First-principles data

Q: What does PBE give for Cs₃KO (P6₃/mmc, #194)?
A: The energy of formation is -0.62 eV per atom.

Q: What does r²SCAN give for Ti4Ga (I4/m)?
A: The energy of formation is -0.24 eV per atom.

Q: What does HSE06 give for Ca2GeO4 (Pnma)?
A: The energy of formation is -2.66 eV per atom.

Q: What does PBEsol give for YGaPb (F4̄3m, #216)?
A: The energy of formation is -0.22 eV per atom.

Task: estimate the r²SCAN+rVV10 result for LiSrSb (Pnma, #62).
Answer: energy of formation -1.14 eV per atom

Task: estimate the r²SCAN+D4 result for CN₂S₂Cl₂ (P1̄, #2).
Answer: energy of formation 0.08 eV per atom

Task: estimate the r²SCAN result for ThAuGa (P6₃mc, #186).
Answer: energy of formation -0.78 eV per atom

Q: What does PET-OMat-S (machine-learned potential) give for NbMoN₂ (Pmm2, #25)?
A: The energy of formation is -0.78 eV per atom.

Q: What does PET-OMAD-S (machine-learned potential) give for Zn₄SeS₃ (P4̄3m, #215)?
A: The energy of formation is -0.78 eV per atom.

Task: estimate the r²SCAN result for HoMn6GaGe5 (Cmm2).
Answer: energy of formation -0.28 eV per atom

Experiment gives CdTe (F-43m) a formation enthalpy of -0.479 eV/atom (single crystal, 298 K).
Q: What does BLYP give for wurtzite CdTe?
A: The energy of formation is -0.48 eV per atom.

Q: What does r²SCAN give for AcNiO3 (Pm-3m)?
A: The energy of formation is -2.48 eV per atom.